Simulation summary

We ran DFT (r2SCAN) on PtFe2Ni5 (space group Cmmm) (remark: another spin order may be lower) and found that its magnetic moment is 10.05 μB/formula unit.

We ran r2SCAN+rVV10 on NbFe₄Au (space group F-43m) and found that its net magnetisation is 8.51 μB per formula unit.

We ran DFT (PBEsol) on TmCuGe (space group P6₃mc) (remark: other calculations of this phase find no net moment) and found that its magnetic moment is 1.57 μB/formula unit.

When Ba3La3Rh11 (space group P3m1) is calculated with DFT (PBE), the total spin moment is 0.00 μB per formula unit.

We ran DFT (r2SCAN) on Zr₂CuGe₂ (space group C2/m) and found that its total spin moment is 0.00 μB per formula unit.

When HfTi₄Fe₅ (space group P4/mmm) is calculated with DFT (r2SCAN), the magnetic moment is 0.00 μB per formula unit.

We ran r2SCAN+rVV10 on Cd2SiO4 (space group R-3) and found that its magnetic moment is 0.00 μB per formula unit.

When Nd₂Au₂Bi (space group P4/mbm) is calculated with DFT (PBE) (remark: 4f moments left out), the total magnetic moment is 0.00 μB/formula unit.

When MnFeHfSn₂ (space group I-4m2) is calculated with DFT (LDA) (remark: another spin order may be lower), the total magnetic moment is 4.75 μB per formula unit.

When RbSbSe₂ (space group C2/c) is calculated with DFT (PBE), the total spin moment per formula unit is 0.00 μB.

We ran r2SCAN+D4 on BaFe₂Se₃ (space group Pnma) (remark: in its own antiferromagnetic order) and found that its total spin moment per formula unit is 0.00 μB.

When RbTaTeO₆ (space group Imma) is calculated with DFT (r2SCAN), the net moment is 0.00 μB/formula unit.

When MgV₂O₃ (space group P-3m1) is calculated with r2SCAN+U, the net magnetic moment per f.u. is 0.00 μ_B.

When Ba₂V₃(PF₆)F₁₈ (space group R3m) is calculated with hybrid DFT (HSE06), the total spin moment is 0.00 μB per formula unit.

We ran DFT (r2SCAN) on Ba₇Ir₁₂B₁₂ (space group R-3m) (remark: the magnetic order is undecided) and found that its total magnetic moment is 0.92 μB per formula unit.

When Li₃LuIn₂Pb₂ (space group Pmmm) is calculated with DFT (r2SCAN), the magnetic moment is 0.00 μB per formula unit.